DFT results

With PBEsol, we obtain for the (11-20) facet of hafnium gold gallium nitride (Hf4AuGaN2) in P-6m2 (d_slab = 8.0 Å) (remark: doubtful: the k-mesh, or the interpolation on it, may be too coarse) a mean density of states in a window of roughly ±0.2 eV centred on EF of 0.595 states/eV per atom.
Calculations on intermetallic Y2IrZn in P4/mmm with WC yield a mean density of states in a window of roughly ±0.2 eV centred on EF of 0.632 states/eV per atom.